At the r²SCAN level, wurtzite ZnSe (P63mc) shows a coefficient of thermal expansion (CTE) in the a direction at 300 K of 8.3 ppm/°C, an αb (300 K) of 8.3 ppm/°C and a linear thermal expansion coefficient along the c axis at 300 K of 7.5 ppm/°C. Experiment gives ZnSe (F-43m) a linear thermal expansion coefficient of 7 10⁻⁶/K (298 K, approximate value) and a linear thermal expansion coefficient of 7.6 10⁻⁶/K (300 K).